Computed values

DFT (r2SCAN) gives trigonal Dy1 O2 Se1 Tb1 in P3m1, #156 an electron DOS effective mass of 0.99 m₀, an effective density of states in the conduction band at 300 K of 2.5e+19 cm^-3, an energy separation to the next conduction band of 2.26 eV, a hole effective mass mh* of 0.76 m₀, a density-of-states mass md* for holes of 1.9 m₀ and a Nv at 300 K of 6.8e+19 cm^-3.
DFT (r2SCAN) gives rhombohedral Ba4 O12 Ru2 W1 in R3m, #160 an electron DOS effective mass of 6.4 m₀, an effective density of states in the conduction band at 300 K of 4.1e+20 cm^-3, an energy of the next same-spin conduction band above the lowest conduction band of 0.09 eV, a ΔE from CBM to opposite-spin CBM of 0.53 eV, a hole effective mass mh* of 3.4 m₀ and a density-of-states mass md* for holes of 4.3 m₀.
DFT (r2SCAN) predicts that wadeite-type Rb2ZrSi3O9 has an electron DOS effective mass of 0.59 m₀, an effective density of states in the conduction band at 300 K of 1.1e+19 cm^-3, an energy separation to the next conduction band of 0.09 eV, a hole effective mass mh* of 5.4 m₀, a density-of-states mass md* for holes of 11 m₀ and a Nv at 300 K of 8.8e+20 cm^-3.
r2SCAN+rVV10 gives monoclinic C20H14F2 in P2_1/c, #14 an electron DOS effective mass of 5.0 m₀, an effective density of states in the conduction band at 300 K of 2.8e+20 cm^-3, an energy separation to the next conduction band of 0.01 eV, a hole effective mass mh* of 1.9 m₀, a density-of-states mass md* for holes of 2.2 m₀ and a Nv at 300 K of 8e+19 cm^-3.
DFT (r2SCAN) predicts that orthorhombic BaF2 has an electron DOS effective mass of 0.79 m₀, an effective density of states in the conduction band at 300 K of 1.7e+19 cm^-3, an energy separation to the next conduction band of 0.21 eV, a hole effective mass mh* of 5.7 m₀, a density-of-states mass md* for holes of 8.1 m₀ and a Nv at 300 K of 5.8e+20 cm^-3.
DFT (r2SCAN) predicts that tetragonal F4 Na1 Tl1 in P4/mmm, #123 has an electron DOS effective mass of 0.50 m₀, an effective density of states in the conduction band at 300 K of 8.8e+18 cm^-3, a hole effective mass mh* of 3.3 m₀, a density-of-states mass md* for holes of 4.3 m₀, a Nv at 300 K of 2.2e+20 cm^-3 and an energy separation between the two highest valence bands of 0.02 eV.
r2SCAN+rVV10 predicts that TbOAt in P4/nmm has an electron DOS effective mass of 5.2 m₀, an effective density of states in the conduction band at 300 K of 3e+20 cm^-3, an energy separation to the next conduction band of 0.00 eV, a hole effective mass mh* of 0.55 m₀, a density-of-states mass md* for holes of 3.0 m₀ and a Nv at 300 K of 1.3e+20 cm^-3.
r2SCAN+rVV10 predicts that TlUSe2Cl in P21/m has an electron DOS effective mass of 7.9 m₀, an effective density of states in the conduction band at 300 K of 5.6e+20 cm^-3, an energy of the next same-spin conduction band above the lowest conduction band of 0.00 eV, a hole effective mass mh* of 2.7 m₀, a density-of-states mass md* for holes of 5.6 m₀ and a Nv at 300 K of 3.3e+20 cm^-3.
r2SCAN+rVV10 predicts that cubic Br6 Cs2 Na1 Sb1 in Fm-3m, #225 has an electron DOS effective mass of 1.2 m₀, an effective density of states in the conduction band at 300 K of 3.1e+19 cm^-3, an energy separation to the next conduction band of 0.97 eV, a hole effective mass mh* of 1.9 m₀, a density-of-states mass md* for holes of 6.9 m₀ and a Nv at 300 K of 4.6e+20 cm^-3.
DFT (r2SCAN) gives tetragonal Cs1 In3 in I-4m2, #119 an electron DOS effective mass of 0.36 m₀, an effective density of states in the conduction band at 300 K of 5.4e+18 cm^-3, an energy separation to the next conduction band of 0.41 eV, a hole effective mass mh* of 0.21 m₀, a density-of-states mass md* for holes of 1.3 m₀ and a Nv at 300 K of 3.9e+19 cm^-3.
r2SCAN+rVV10 predicts that trigonal Ca1 H2 O2 in P-3m1, #164 has an electron DOS effective mass of 0.50 m₀, an effective density of states in the conduction band at 300 K of 8.7e+18 cm^-3, an energy separation to the next conduction band of 3.16 eV, a hole effective mass mh* of 2.0 m₀, a density-of-states mass md* for holes of 4.7 m₀ and a Nv at 300 K of 2.6e+20 cm^-3.
DFT (r2SCAN) gives monoclinic Ag1 Cu1 F6 Na2 in P2_1/c, #14 an electron DOS effective mass of 7.7 m₀, an effective density of states in the conduction band at 300 K of 5.3e+20 cm^-3, an energy of the next same-spin conduction band above the lowest conduction band of 0.00 eV, a hole effective mass mh* of 2.3 m₀, a density-of-states mass md* for holes of 5.6 m₀ and a Nv at 300 K of 3.4e+20 cm^-3.
DFT (r2SCAN) predicts that monoclinic Gd1 Na1 O12 P4 in P2_1/c, #14 has an electron DOS effective mass of 47 m₀, an effective density of states in the conduction band at 300 K of 8e+21 cm^-3, an energy of the next same-spin conduction band above the lowest conduction band of 0.00 eV, a ΔE from CBM to opposite-spin CBM of 1.26 eV, a hole effective mass mh* of 8.8 m₀ and a density-of-states mass md* for holes of 10 m₀.
DFT (r2SCAN) predicts that monoclinic Li2 Nd1 Pm1 Se4 in P2/m, #10 has an electron DOS effective mass of 0.95 m₀, an effective density of states in the conduction band at 300 K of 2.3e+19 cm^-3, an energy separation to the next conduction band of 0.01 eV, a hole effective mass mh* of 0.74 m₀, a density-of-states mass md* for holes of 1.5 m₀ and a Nv at 300 K of 4.4e+19 cm^-3.
DFT (r2SCAN) gives orthorhombic Ba1 F22 Sb2 Xe5 in Fmmm, #69 an electron DOS effective mass of 1.4 m₀, an effective density of states in the conduction band at 300 K of 4.3e+19 cm^-3, an energy separation to the next conduction band of 0.28 eV, a hole effective mass mh* of 4.6 m₀, a density-of-states mass md* for holes of 5.5 m₀ and a Nv at 300 K of 3.3e+20 cm^-3.
DFT (r2SCAN) predicts that tetragonal Nd1 O7 Rb1 Ta2 in P4/mmm, #123 has an electron DOS effective mass of 1.2 m₀, an effective density of states in the conduction band at 300 K of 3.3e+19 cm^-3, an energy separation to the next conduction band of 0.17 eV, a hole effective mass mh* of 2.8 m₀, a density-of-states mass md* for holes of 5.6 m₀ and a Nv at 300 K of 3.3e+20 cm^-3.
DFT (r2SCAN) predicts that monoclinic Cu1 K1 Pd1 Se5 in P2_1/m, #11 has an electron DOS effective mass of 2.5 m₀, an effective density of states in the conduction band at 300 K of 9.6e+19 cm^-3, an energy separation to the next conduction band of 0.17 eV, a hole effective mass mh* of 1.4 m₀, a density-of-states mass md* for holes of 2.6 m₀ and a Nv at 300 K of 1e+20 cm^-3.
DFT (r2SCAN) predicts that CaGaTaO5 in C2/c has an electron DOS effective mass of 0.89 m₀, an effective density of states in the conduction band at 300 K of 2.1e+19 cm^-3, an energy separation to the next conduction band of 0.29 eV, a hole effective mass mh* of 3.0 m₀, a density-of-states mass md* for holes of 5.0 m₀ and a Nv at 300 K of 2.8e+20 cm^-3.
DFT (r2SCAN) gives rhombohedral Bi1 Na4 Np3 S8 in R-3m, #166 an electron DOS effective mass of 1.0 m₀, an effective density of states in the conduction band at 300 K of 2.7e+19 cm^-3, an energy of the next same-spin conduction band above the lowest conduction band of 0.00 eV, a ΔE from CBM to opposite-spin CBM of 0.13 eV, a hole effective mass mh* of 1.8 m₀ and a density-of-states mass md* for holes of 4.4 m₀.
r2SCAN+rVV10 gives Fr2NaDyI6 in Fm-3m an electron DOS effective mass of 4.3 m₀, an effective density of states in the conduction band at 300 K of 2.2e+20 cm^-3, an energy separation to the next conduction band of 0.00 eV, a hole effective mass mh* of 1.3 m₀, a density-of-states mass md* for holes of 5.4 m₀ and a Nv at 300 K of 3.1e+20 cm^-3.
r2SCAN+rVV10 predicts that orthorhombic Ba1 Mn1 Sr1 Te3 in Pnma, #62 has an electron DOS effective mass of 0.60 m₀, an effective density of states in the conduction band at 300 K of 1.2e+19 cm^-3, an energy of the next same-spin conduction band above the lowest conduction band of 0.07 eV, a hole effective mass mh* of 2.3 m₀, a density-of-states mass md* for holes of 2.1 m₀ and a Nv at 300 K of 7.5e+19 cm^-3.
r2SCAN+U+rVV10 gives orthorhombic Br3 F1 Mn1 Tl2 in Immm, #71 an electron DOS effective mass of 1.1 m₀, an effective density of states in the conduction band at 300 K of 3e+19 cm^-3, an energy of the next same-spin conduction band above the lowest conduction band of 0.81 eV, a hole effective mass mh* of 0.67 m₀, a density-of-states mass md* for holes of 1.1 m₀ and a Nv at 300 K of 3.1e+19 cm^-3.
r2SCAN+rVV10 predicts that rhombohedral Br8 Mg1 Rb3 Tl3 in R-3m, #166 has an electron DOS effective mass of 0.56 m₀, an effective density of states in the conduction band at 300 K of 1e+19 cm^-3, an energy separation to the next conduction band of 0.44 eV, a hole effective mass mh* of 1.5 m₀, a density-of-states mass md* for holes of 3.5 m₀ and a Nv at 300 K of 1.7e+20 cm^-3.
r2SCAN+U gives monoclinic Br2 Cl4 Rb2 U1 in C2/m, #12 an electron DOS effective mass of 11 m₀, an effective density of states in the conduction band at 300 K of 8.9e+20 cm^-3, an energy of the next same-spin conduction band above the lowest conduction band of 0.00 eV, a ΔE from CBM to opposite-spin CBM of 0.93 eV, a hole effective mass mh* of 19 m₀ and a density-of-states mass md* for holes of 7.6 m₀.